Y in place of Co at the interface of CoSi2(001) on Si(001), with half a plane of Co, 1.69×10¹⁴ per cm²; hybrid DFT (HSE06) (remark: another sort of site lies lower; the contact is strongly strained; a lone dopant may differ; an idealized interface; the same calculation in r2SCAN failed its lab check); energy of segregation to the interface from within CoSi2: -3.69 eV
F interstitial at the abrupt Si(001)/SiO2 interface, sheet concentration of 0.84×10¹⁴ atoms/cm²; DFT (r2SCAN) (remark: another sort of site lies lower; an idealized interface; this method failed its lab check); energy of segregation from the silicon interior to the interface: -1.40 eV
copper interstitial at the interface between SiO2 and the Si0.75Ge0.25(001) substrate, sheet concentration of 0.83×10¹⁴ atoms/cm²; DFT (r2SCAN) (remark: a nearly equal site gives another shift; an idealized interface; this method failed its lab check); energy of segregation to the interface from within Si0.75Ge0.25: 0.08 eV
interfacial Cl interstitial, WSi2(110) on Si(001), sheet concentration of 1.12×10¹⁴ atoms/cm²; hybrid DFT (HSE06) (remark: another sort of site lies lower; an idealized interface; the same calculation in r2SCAN failed its lab check); energy of segregation from the silicon interior to the interface: -2.82 eV; energy of segregation to the interface from within WSi2: -8.73 eV; dopant energy difference (WSi2 interior minus Si interior): 5.92 eV; n-type SBH modulation by the interfacial dopant, relative to the undoped contact: 0.03 eV
CoSi2(001) contact to Si(001) with a seven-fold interface and sulfur substituted for silicon there, sheet concentration of 1.69×10¹⁴ atoms/cm²; DFT (r2SCAN) (remark: another sort of site lies lower; the contact is strongly strained; a lone dopant may differ; an idealized interface; this method failed its lab check); energy of segregation from the silicon interior to the interface: -1.12 eV; energy of segregation to the interface from within CoSi2: -0.71 eV; dopant energy difference (CoSi2 interior minus Si interior): -0.40 eV
Mg-for-Ga/In substitution at the TiN(001)/In0.5Ga0.5As(001) heterointerface, sheet concentration of 1.44×10¹⁴ atoms/cm²; hybrid DFT (HSE06) (remark: an idealized interface; the same calculation in r2SCAN failed its lab check on Si and Ge); energy of segregation to the interface from within In0.5Ga0.5As: -0.59 eV
B replacing Si at the interface between Si(001) and SiO2, dimer interface model, sheet concentration of 1.69×10¹⁴ atoms/cm²; hybrid DFT (HSE06) (remark: an idealized interface; this method failed its lab check); energy of segregation from the silicon interior to the interface: -0.18 eV
Pt in place of Ni at the interface of NiAl(001) on GaAs(001), 1.56×10¹⁴ per cm²; hybrid DFT (HSE06) (remark: an idealized interface; the same calculation in r2SCAN failed its lab check on Si and Ge); energy of segregation to the interface from within NiAl: -0.17 eV